Simulation summary

Q: What does OFR2 give for Ge3Bi2Se2Te4 (R3m)?
A: The calculated E$_{g}$ is 0.00 eV.

Task: estimate the HSEsol result for PS$_{4}$SnTl (Pna2$_{1}$).
Answer: calculated E$_{g}$ 2.22 eV

Task: estimate the HSE result for Ba2AmZrO6 (P4/mmm).
Answer: calculated E$_{g}$ 2.51 eV

Q: What does r²SCAN give for Hf3Ni2PdAl3 (P-62m)?
A: The calculated E$_{g}$ is 0.00 eV.

Q: What does HSE give for NNa$_{3}$O$_{3}$W (Pmn2$_{1}$)?
A: The calculated E$_{g}$ is 4.72 eV.

Q: What does PBEsol+D3(BJ) give for Ag$_{2}$PbSe$_{4}$Zn (I-42m) (at 3 GPa)?
A: The calculated E$_{g}$ is 0.00 eV.

Task: estimate the r2SCAN+rVV10 result for SbTe$_{3}$ (Cmcm).
Answer: calculated E$_{g}$ 0.00 eV

Task: estimate the r2SCAN+rVV10 result for As$_{2}$BaP (C2/m).
Answer: calculated E$_{g}$ 0.61 eV

Q: What does r²SCAN give for Am$_{2}$O$_{9}$Th$_{3}$ (I-4m2)?
A: The calculated E$_{g}$ is 0.15 eV.

Task: estimate the HSE result for BeGaAlTe4 (I-4).
Answer: calculated E$_{g}$ 1.73 eV

Q: What does HSE give for AgNbN₂ (R-3m, rhombohedral)?
A: The calculated E$_{g}$ is 1.61 eV.

Q: What does r²SCAN give for Ag$_{6}$MgSb (P4/mmm)?
A: The calculated E$_{g}$ is 0.00 eV.